Calculated properties

Compound & Symmetry & Functional & Ni orbital moment for magnetization along the a axis [μ_B] & Pt orbital moment for magnetization along the a axis [μ_B] \\
\hline
L12 Ni$_3$Pt & Pm-3m & r2SCAN+SOC & 0.035 & 0.102 \\